First-principles data

## AgAs₅Ga₂Si₂ (Cc)
DFT-r2SCAN results
shear modulus: 41 GPa
Young's modulus (Y): 104 GPa

## RuW2Se4 (P-1)
DFT-r2SCAN results
shear modulus: 33.1 GPa
Young's modulus (Y): 81.3 GPa
ν: 0.23
density: 8.56 g/cm³
bulk modulus: 49.8 GPa
universal anisotropy index A^U: 1.9

## π-SmBO3 (C2/c)
DFT-r2SCAN results
shear modulus: 96 GPa
Young's modulus (Y): 242 GPa

## W4Re3CN2 (P3m1)
DFT-r2SCAN results
shear modulus: 205 GPa
Young's modulus (Y): 523 GPa

## Ba₂InMnS₅ (Cmc2₁)
r2SCAN+rVV10 results
shear modulus: 15.5 GPa
Young's modulus (Y): 41.7 GPa
ν: 0.35
density: 4.46 g/cm³
bulk modulus: 44.3 GPa
universal anisotropy index A^U: 2.0

## C₃H₅BrCuN₃S (P2₁/c)
r2SCAN+rVV10 results
shear modulus: 6.2 GPa
Young's modulus (Y): 16.6 GPa
ν: 0.33
density: 2.51 g/cm³
bulk modulus: 15.5 GPa
universal anisotropy index A^U: 3.7

## CaNi₉Sc₂ (R3̄m)
DFT-r2SCAN results
shear modulus: 67.1 GPa
Young's modulus (Y): 175 GPa
ν: 0.31
density: 6.86 g/cm³
bulk modulus: 151 GPa
universal anisotropy index A^U: 0.31

## AlNiScZn (F4̄3m)
DFT-r2SCAN results
shear modulus: 53 GPa
Young's modulus (Y): 139 GPa